Formula & Symmetry & Theory & Isochoric specific heat at 298 K [J/(g K)] \\
\hline
N5 Si3 Y1 & P2_12_12_1 & DFT-r2SCAN & 0.548 \\
BiAsO4 & I41/a & DFT-r2SCAN & 0.326 \\
TiSn(PO4)2 & P21/m & DFT-r2SCAN & 0.554 \\
C4H6O6Zn & P2_1/c & r2SCAN+rVV10 & 0.899 \\
Na8 P4 Sn1 & Fd-3m & DFT-r2SCAN & 0.716 \\
La1 O4 V1 & I4_1/a & DFT-r2SCAN & 0.446 \\
Ni1 O4 Pt1 Zn1 & Imma & r2SCAN+U & 0.342 \\
C1 Mg1 N2 & I-42d & DFT-r2SCAN & 0.986 \\
triclinic Sn2P2O7 & - & DFT-r2SCAN & 0.455 \\
Ca3Al2O6 & I4/mmm & DFT-r2SCAN & 0.761 \\
N2 Ni1 Sr2 & I4/mmm & DFT-r2SCAN & 0.406 \\
In1 P1 S1 Se3 & P1 & r2SCAN+rVV10 & 0.327 \\
B2 Mn1 O4 & C2/c & r2SCAN+U & 0.688 \\
Gd2S3-type Sc2O3 & Pnma & DFT-r2SCAN & 0.688 \\
C4H4O4 & Pc & r2SCAN+rVV10 & 1.05 \\
Cu2 Mg1 O4 & I4_1/amd & DFT-r2SCAN & 0.591 \\